DFT results

BaB2SnO6 (space group R-3) / MACE-MPA-0 (machine-learned potential) / conventional cell volume (hexagonal axes, Z = 3) 401.2 Å³
zincblende magnesium telluride / SCAN / conventional cell volume (Z = 4) 268.4 Å³ / volume per atom 33.55 Å³
C49 titanium disilicide / LDA / conventional cell volume (Z = 4) 164.3 Å³ / volume per atom 13.69 Å³
BiF6K2Li (space group R-3) / PBEsol / conventional cell volume (hexagonal axes, 30 atoms) 466.5 Å³